Crystal	Symmetry	Functional	Result
AlGa$_4$BN$_4$Sb$_2$	Cm	MACE-MPA-0 (machine-learned potential)	unit cell volume (24 atoms) 365.7 Å³
Ir$_2$NiO$_6$	P321	r²SCAN	unit cell volume (27 atoms) 268.4 Å³
SnCr$_3$	Pm$\bar{3}$n	MACE-MPA-0 (machine-learned potential)	unit cell volume (8 atoms) 110.3 Å³; volume per atom 13.78 Å³
Ge2VS7	C2/m	r2SCAN+rVV10	unit cell volume (40 atoms) 853.6 Å³